Computed values

Crystal  Space group  Method  N(E$_F$) [per eV per atom]
Rh$_2$ZnAl$_8$  C2/m  r2SCAN  0.21